Calculated properties

Q: What does rVV10 give for VW3Se5Te3 (space group P3m1)?
A: The ρ is 8.227 g/cm^3, the average nearest-neighbor distance ⟨dNN⟩ is 2.619 Å, the unit cell dimension a is 3.465 Å, the lattice parameter c is 26.79 Å and the ⟨dNN⟩ (W site, 6-fold coordination) is 2.658 Å.

Task: estimate the r2SCAN+U result for InTiIrO5 (space group P-1).
Answer: ρ 7.84 g/cm^3 and formation energy with respect to competing phases 110 meV atom⁻¹

Q: What does r2SCAN+rVV10 give for MgIn10Se10S6 (space group R-3m)?
A: The ρ is 5.31 g/cm^3, the formation energy with respect to competing phases is 32 meV atom⁻¹ and the cohesive energy is 3.47 eV atom⁻¹.

Task: estimate the DFT (r2SCAN) result for La5N4H (space group C2/m).
Answer: ρ 6.74 g/cm^3, formation energy with respect to competing phases 3 meV atom⁻¹, cohesive energy 5.48 eV atom⁻¹ and density of states at the Fermi energy 0.32 per eV per atom

Task: estimate the DFT-PBEsol result for Cd2AgZn (space group Pm).
Answer: ρ 9.251 g/cm^3, average nearest-neighbor distance ⟨dNN⟩ 2.749 Å, unit cell dimension a 2.951 Å, b lattice parameter 4.510 Å, lattice parameter c 5.542 Å and conventional unit-cell parameter β 104.3 deg

In experiments on GeTe (R3m), the density is 6.2 g/cm³ and the cohesive energy is 589 kJ/mol (heats of formation).
Q: What does r2SCAN+rVV10 give for gamma-GeTe (space group Pnma)?
A: The ρ is 6.22 g/cm^3, the formation energy with respect to competing phases is 46 meV atom⁻¹ and the cohesive energy is 3.31 eV atom⁻¹.

Q: What does DFT (r2SCAN) give for Mg3ScN3 (space group Pmma)?
A: The ρ is 2.98 g/cm^3, the formation energy with respect to competing phases is 145 meV atom⁻¹ and the cohesive energy is 4.50 eV atom⁻¹.

Task: estimate the r2SCAN+rVV10 result for amorphous AlYOx (Al:Y = 86:14) (remark: a learned potential made the glass).
Answer: mass density 3.479 g/cm^3, elastic modulus 137.809 GPa, mean coordination of the cations 4.704, mean bond length ⟨d⟩ 1.898 Å and formation energy E_f -3.318 eV atom⁻¹

Q: What does r2SCAN+rVV10 give for amorphous Si0.61Ga0.39O1.8 (remark: a learned potential made the glass; the cells have voids)?
A: The mass density is 2.98 g/cm^3.

Q: What does DFT (r2SCAN) give for Ca8Au3Si12 (space group Amm2)?
A: The ρ is 4.14 g/cm^3, the formation energy with respect to competing phases is 23 meV atom⁻¹, the cohesive energy is 4.23 eV atom⁻¹ and the density of states at the Fermi energy is 0.22 per eV per atom.

Task: estimate the DFT (r2SCAN) result for BaRh5As3 (space group Cmcm).
Answer: ρ 9.09 g/cm^3, formation energy with respect to competing phases 14 meV atom⁻¹, cohesive energy 4.89 eV atom⁻¹ and density of states at the Fermi energy 0.45 per eV per atom

Task: estimate the DFT (r2SCAN) result for Y5In3S (space group P63/mcm).
Answer: ρ 5.65 g/cm^3

Task: estimate the DFT (r2SCAN) result for La3As5O12 (space group I-43m).
Answer: ρ 4.99 g/cm^3

Q: What does r2SCAN+rVV10 give for PbNdO (space group P4/nmm)?
A: The ρ is 8.95 g/cm^3, the formation energy with respect to competing phases is -36 meV atom⁻¹ and the density of states at the Fermi energy is 0.20 per eV per atom.

Task: estimate the DFT (r2SCAN) result for NbWO4 (space group P-1).
Answer: ρ 8.25 g/cm^3, cohesive energy 6.71 eV atom⁻¹ and density of states at the Fermi energy 0.372 per eV per atom

Task: estimate the r2SCAN+rVV10 result for Ga4O3 (space group P21/c).
Answer: ρ 5.14 g/cm^3, formation energy with respect to competing phases 27 meV atom⁻¹, cohesive energy 4.47 eV atom⁻¹ and density of states at the Fermi energy 0.03 per eV per atom

Q: What does DFT (r2SCAN) give for HgSbP (space group I212121)?
A: The ρ is 7.25 g/cm^3, the formation energy with respect to competing phases is 83 meV atom⁻¹, the cohesive energy is 2.05 eV atom⁻¹ and the density of states at the Fermi energy is 0.12 per eV per atom.

Q: What does DFT (r2SCAN) give for Li2BeGeS4 (space group Pc)?
A: The ρ is 2.51 g/cm^3, the formation energy with respect to competing phases is -10 meV atom⁻¹ and the cohesive energy is 3.92 eV atom⁻¹.

Q: What does DFT (r2SCAN) give for Y2Co3Ru (space group R-3m)?
A: The ρ is 7.76 g/cm^3.

Task: estimate the DFT (r2SCAN) result for Ta5Ge3 (space group P63/mcm).
Answer: ρ 14 g/cm^3

Q: What does DFT (r2SCAN) give for Ta2NbMo3 (space group I4/mmm) (I4/mmm atomic arrangement with 67% mixed pairs)?
A: The ρ is 12.32 g/cm^3, the average nearest-neighbor distance ⟨dNN⟩ is 2.785 Å, the unit cell dimension a is 4.549 Å and the lattice parameter c is 19.35 Å.

Q: What does DFT (r2SCAN) give for HfTi2N2 (space group Immm)?
A: The ρ is 8.16 g/cm^3, the formation energy with respect to competing phases is -17 meV atom⁻¹, the cohesive energy is 6.74 eV atom⁻¹ and the density of states at the Fermi energy is 0.40 per eV per atom.

Q: What does DFT (r2SCAN) give for V3Ni (space group Pm-3n)?
A: The ρ is 7.03 g/cm^3, the formation energy with respect to competing phases is -41 meV atom⁻¹, the cohesive energy is 4.84 eV atom⁻¹ and the density of states at the Fermi energy is 0.96 per eV per atom.

Task: estimate the DFT (r2SCAN) result for Ag2(BF4)F2 (space group Pmc21).
Answer: ρ 4.25 g/cm^3

Q: What does DFT (r2SCAN) give for YMgAlGeO6 (space group Ibca)?
A: The ρ is 4.67 g/cm^3, the formation energy with respect to competing phases is 39 meV atom⁻¹ and the cohesive energy is 6.01 eV atom⁻¹.

Q: What does DFT (r2SCAN) give for Ti3V3Sb2 (space group R32)?
A: The ρ is 6.84 g/cm^3.

Q: What does DFT (r2SCAN) give for CaMn2GeN4 (space group Cmcm)?
A: The ρ is 5.06 g/cm^3, the formation energy with respect to competing phases is 208 meV atom⁻¹ and the cohesive energy is 4.44 eV atom⁻¹.

Q: What does r2SCAN+rVV10 give for amorphous Al63Si27B10 oxide (remark: a learned potential made the glass)?
A: The mass density is 2.810 g/cm^3, the elastic modulus is 113.009 GPa, the mean coordination of the cations is 4.260, the mean bond length ⟨d⟩ is 1.733 Å and the formation energy E_f is -3.034 eV atom⁻¹.

Q: What does DFT (r2SCAN) give for Ga4As2PBi (space group P-42m)?
A: The ρ is 5.750 g/cm^3, the average nearest-neighbor distance ⟨dNN⟩ is 2.462 Å, the unit cell dimension a is 5.787 Å, the lattice parameter c is 5.767 Å, the mean As–neighbor distance (4 nearest neighbors) is 2.485 Å and the mean P–neighbor distance (4 nearest neighbors) is 2.420 Å.

Task: estimate the hybrid DFT (HSE06) result for BaLa2Re4O12 (space group Pm).
Answer: ρ 9.07 g/cm^3 and formation energy with respect to competing phases 130 meV atom⁻¹

Task: estimate the DFT (r2SCAN) result for Cu2SnTe2S (space group Cmc21).
Answer: ρ 5.76 g/cm^3, formation energy with respect to competing phases 59 meV atom⁻¹, cohesive energy 3.30 eV atom⁻¹ and density of states at the Fermi energy 0.05 per eV per atom

Q: What does DFT (r2SCAN) give for Zr2CO (space group C2/c)?
A: The ρ is 6.92 g/cm^3, the formation energy with respect to competing phases is 45 meV atom⁻¹, the cohesive energy is 7.40 eV atom⁻¹ and the density of states at the Fermi energy is 0.30 per eV per atom.